First-principles data

monoclinic KOH (space group P21/c, monoclinic) | DFT (LDA) | cell volume V (Z = 4): 145.9 Å³
cubic Ta4GeSn3 (space group P-43m, cubic) | DFT-PBEsol | cell volume V: 228.5 Å³ | number of formula units Z: 1
tetragonal MgPbSi2Sb4 (space group I-4, tetragonal) | DFT (LDA) (remark: doubtful: it relaxed to a cell whose proportions differ from the given one's by over 8%) | cell volume V (16 atoms): 481.9 Å³
CoHf2N2 (space group I4/mmm) | DFT (r2SCAN) | cell volume V: 116.6 Å³ | number of formula units Z: 2
tetragonal Ta3Ru4Ga (space group P4/mmm, tetragonal) | DFT (r2SCAN) | cell volume V (8 atoms): 121.0 Å³ | volume per atom: 15.12 Å³
Li4Zn2GaAsS8 (space group C2) | r2SCAN+rVV10 | cell volume V (Z = 2): 636.8 Å³
cubic LaY3Al4O12 (space group Im-3m, cubic) | r2SCAN+D3(BJ)-ATM | cell volume V: 405.5 Å³ | number of formula units Z: 2
orthorhombic MgSiN2 | DFT-PBEsol | cell volume V (16 atoms): 170.5 Å³
monoclinic ZnAu2F8 (space group C2/m, monoclinic) | BEEF-vdW | cell volume V: 340.2 Å³ | number of formula units Z: 2
hexagonal TiCoGe (space group P-62m, hexagonal) | MACE-MPA-0 (machine-learned potential) | cell volume V: 123.9 Å³ | number of formula units Z: 3
orthorhombic GeZrO4 (space group Cmmm, orthorhombic) | rigid-ion Morse (force field) | cell volume V: 132.7 Å³ | number of formula units Z: 2
tetragonal CoNiCu (space group I4mm, tetragonal) | EAM (force field) | cell volume V: 67.61 Å³ | number of atoms in the cell: 6
Mo2TeSe3 (space group P3m1) | r2SCAN+rVV10 | cell volume V: 130.8 Å³ | number of formula units Z: 1
hexagonal Ca2Cu9Au (space group P-6m2, hexagonal) | DFT (r2SCAN) | cell volume V: 183.8 Å³ | number of formula units Z: 1
trigonal SnGeSi2O8 (space group P3, trigonal) | PBE+D3 | cell volume V (12 atoms): 213.1 Å³
Ag5FeSi2O8 (space group C2) | PBE+U | cell volume V: 457.3 Å³ | number of atoms in the cell: 32